DFT results

formula; symmetry; case; functional; remark; result
Si₂WZr₂; P4/mbm; -; LAK; -; theoretical energy band gap 0.00 eV
CuPtS₂; P2/m; -; r²SCAN+rVV10; -; magnetization M 0.00 Bohr magnetons per atom
NaLi2V3O6; Cm; -; PBEsol; doubtful; static dielectric constant κ 14.8
Al₇Au₃Ce; R3̄c; -; r2SCAN; -; average imaginary part of the interband relative permittivity (800–2500 nm) 29
As₂Rh₂Sr; P2₁/c; -; PBEsol; -; ħω_max 34 meV
Fm-3m Cu(100) on Cmce Bi2TeO6(010); -; -; r²SCAN+rVV10; this method failed a lab check: work of separation; work of separation 1.45 J/m^2
CdMgTe₂; Cm; T/K = 300; r²SCAN+rVV10; -; "50% quantile of the κL-weighted phonon frequency distribution 23 cm^-1; 90% quantile of the κL-weighted phonon frequency distribution 60 cm^-1"
BiIr₂SbTi₂; Pm; -; r²SCAN shifted to the HSE06 gap; -; "theoretical absorption edge offset above Eg 0.52 eV; direct-transition absorption onset at α = 10 × 10⁴ cm⁻¹ 2.44 eV; direct absorption coefficient at 589 nm 0.40 per μm; ideal solar cell efficiency for a 0.5 μm thick absorber with direct absorption only 14.8 %"
ferrous pseudobrookite (FeO₅Ti₂); -; (011)-oriented surface, on: anion; r²SCAN+U; -; H adsorption energy at an anion site 0.28 eV
Al₇FO₁₆Sr₆; I4̄2d; Fe_Al defect, 16e site (0.02, 0.73, 0.39); r²SCAN with HSE06 band edges; -; "ZPL energy for electron capture by the +1 charge state 3.80 eV; relaxation energy E_rel (electron capture, initial charge +1) 1.44 eV; mean energy of the phonons coupled to electron capture by a center of charge +1 82 meV; Eem (radiative e⁻ capture, initial charge +1) 2.36 eV; emission linewidth at 300 K for electron capture by the +1 charge state 0.84 eV"
La3HfAs4; Cmmm; -; r²SCAN+rVV10; -; "plasma frequency ωp 3.52 eV; root-mean-square Fermi velocity 7.04 ×10⁵ m/s; ρ·λ 28.1 ×10⁻¹⁶ Ω m²; minimum unscreened plasma frequency 3.48 eV; Drude plasma energy (maximum over directions) 3.59 eV; resistivity × MFP along the best axis 27.3 ×10⁻¹⁶ Ω m²"
stannite Cu₂S₄SiZn; -; T/K = 600; r2SCAN; -; "median phonon MFP for thermal transport 76 nm; median heat-carrier speed 2.9 km s⁻¹; median lifetime of the phonons responsible for heat conduction 20 ps"
ZrCuGe2; P4/nmm; dilute Sb solute; r2SCAN; it replaces Ge; "solution enthalpy at the solid solubility limit 0.02 eV; solute relaxation volume 7.6 Å³ per solute atom"
Ag₁₂AuGa₃; Fmm2; -; AM05; doubtful: it includes the strain energy of another functional's geometry; ΔEf -0.05 eV atom⁻¹
ClHg₂P₃; C2/c; Se_Cl defect, Δμ at the growth limit of lowest defect ΔHf; r²SCAN with HSE06 band edges; -; "formation energy at the VBM for charge state +2 1.38 eV; formation energy at the VBM for charge state +1 1.15 eV; formation energy at the VBM for charge state 0 1.17 eV; formation energy at the VBM for charge state -1 1.48 eV"
AsGaIn₄P₄; R3m; -; PET-OMat-S (machine-learned potential); -; "softest optical mode frequency at q = 0 (negative if unstable) 36.41 cm^-1; orientation-averaged phonon thermal conductivity at 300 K 19.01 W/mK; κL (⊥ c, 300 K) 21.14 W/mK; mean κ_lat of the monoisotopic crystal at T = 300 K 19.10 W/mK"
BeTe (111)B/Cu₂HgSiSe₄ (010) interface; -; -; r²SCAN+rVV10 with HSE06 band edges; -; "barrier height for holes going from BeTe to Cu₂HgSiSe₄ 0.43 eV; barrier height for electrons going from Cu₂HgSiSe₄ to BeTe 1.77 eV"
film of ZnGa₂O₄ (110) on SiC (110) [F4̄3m]; -; -; r²SCAN+rVV10; -; "work of separation 2.36 J/m^2; shortest film–substrate distance 1.65 Å; interfacial dipole shift 0.20 eV"
BH₄K; P4₂/nmc; V_K defect; HSE06; -; "E(3+/+) - E_VBM 1.76 eV; E_CBM - E(3+/+) 5.64 eV; E(+/-) - E_VBM 2.98 eV; E_CBM - E(+/-) 4.42 eV"
2H-AlN; -; (Hf_Al + Si_Al) complex; r2SCAN; -; "binding energy Eb for (Hf_Al–Si_Al)²⁺ formed from Hf_Al⁺ + Si_Al⁺ (positive if bound) -0.49 eV; binding energy Eb for (Hf_Al–Si_Al)⁺ formed from Hf_Al⁰ + Si_Al⁺ (positive if bound) 0.09 eV; binding energy Eb for (Hf_Al–Si_Al)⁰ formed from Hf_Al⁻ + Si_Al⁺ (positive if bound) 0.87 eV"
Cl₆CrK₂Mn; I4/m; -; HSE06; -; theoretical minimum direct band gap 3.15 eV
Ga₂Hf₂N; P1; -; r2SCAN; -; mean atomic volume 15.1 A^3/atom
a-W-Zr (40 at.% Zr, balance W); -; -; r2SCAN; "a learned potential made the glass; not converged"; absolute thermoelectric power at 300 K 3.7 μV K⁻¹
AsBaBiPd₂; P2₁/m; -; r2SCAN; -; "bare conduction-electron plasma energy Ep 4.00 eV; smallest principal value of unscreened ħω_p 1.59 eV; lowest plasmon frequency 10.88 eV; localized surface plasmon resonance quality factor −ε1/ε2 at 633 nm 0.52; solar absorptance of an opaque sample 43 %; visible light transmittance of a 10 nm film 50 %"
InB4P2Sb3; R3m; at 4 GPa; r2SCAN; -; softest optical mode frequency at q = 0 (negative if unstable) 48.72 cm^-1
MgZr2Se4; P2/m; -; r2SCAN; -; theoretical energy band gap 0.00 eV
CrSnSe3; R-3; -; r2SCAN; -; centroid of the occupied Se 4p PDOS (EF = 0) -3.20 eV
Ni₁₃O₄₂Sr₁₈; P1; -; r²SCAN+U; -; ρ 5.40 g/cc
Y3ZrO6; R-3; -; r2SCAN; -; "convex hull distance ΔE_hull 88 meV/atom; cohesive energy 7.19 eV atom⁻¹; ρ 5.21 g/cc"
Ga₂O₄Zn; Imma; Si_Ga defect, 4e site (0, 0.25, 0.63); r²SCAN with HSE06 band edges; -; "E(+/0) - E_VBM 3.34 eV; donor ionization energy (+/0) 0.03 eV"
AgAl₅Ga₄; C2/m; -; r2SCAN; -; "Re εr at 633 nm wavelength -57; imaginary relative permittivity (2nk) at 633 nm 22"
MgSe₂Zn; P3m1; -; r2SCAN; -; "n (E ⊥ c) 2.297; refractive index for polarisation parallel to the c-axis 2.272"